Computed values

formula; symmetry; theory; result
YSc₃Te₂ (yttrium scandium telluride); C2/m, #12; r2SCAN+rVV10; occupied Te 5p band centre relative to EF -4.19 eV
Cu₁₂Sb₃AsS₁₆; Amm2, #38; r2SCAN; "occupied As 4s band centre relative to EF -13.04 eV; 4p-projected electron count per As site in the occupied bands 2.7; 3p-projected electron count per S site in the occupied bands 4.8; occupied S 3p band centre relative to EF -4.44 eV"
Na₂Ni₂NpTe₄ (sodium nickel neptunium telluride); C2/m, #12; r2SCAN+rVV10; "occupied Te 5s band centre relative to EF -11.25 eV; 5p-projected electron count per Te site in the occupied bands 4.6; occupied Te 5p band centre relative to EF -2.89 eV"
intermetallic In₂Bi; Fmmm, #69; r2SCAN+rVV10; occupied Bi 6p band centre relative to EF -2.85 eV
NaAuGeTe3; P21/m; r2SCAN+rVV10; "occupied Te 5s band centre relative to EF -11.49 eV; 5p-projected electron count per Te site in the occupied bands 4.4; occupied Te 5p band centre relative to EF -2.90 eV"
Na₂Pa₂ZrSe₆ (sodium protactinium zirconium selenide); C2/m, #12; r2SCAN+rVV10; occupied Se 4p band centre relative to EF -3.65 eV
MnGeSe₃; R3̄, #148; r2SCAN+rVV10; occupied Se 4p band centre relative to EF -3.07 eV
Bi2CrSe4; C2/m; r2SCAN+rVV10; occupied Se 4p band centre relative to EF -3.64 eV
InSnSb (indium tin antimonide); R3m, #160; r2SCAN+rVV10; "occupied Sn 5p band centre relative to EF -3.37 eV; 5s-projected electron count per Sb site in the occupied bands 1.6; occupied Sb 5s band centre relative to EF -9.35 eV; 5p-projected electron count per Sb site in the occupied bands 3.4; occupied Sb 5p band centre relative to EF -3.04 eV"
La₃Cu₂Te₇ (lanthanum copper telluride); Ama2, #40; r2SCAN+rVV10; "occupied Te 5s band centre relative to EF -10.91 eV; 5p-projected electron count per Te site in the occupied bands 4.4; occupied Te 5p band centre relative to EF -2.50 eV"
Bi₂La₆TeSe₃; C2/m, #12; r2SCAN+rVV10; "occupied Bi 6p band centre relative to EF -2.26 eV; 5s-projected electron count per Te site in the occupied bands 1.6; occupied Te 5s band centre relative to EF -12.08 eV; 5p-projected electron count per Te site in the occupied bands 4.4; occupied Te 5p band centre relative to EF -3.79 eV; 4p-projected electron count per Se site in the occupied bands 4.5"
MgInTe₂ (magnesium indium telluride); R3̄m, #166; r2SCAN+rVV10; occupied Te 5p band centre relative to EF -2.98 eV
La₆CS₅; C2/m, #12; r2SCAN; occupied S 3p band centre relative to EF -4.46 eV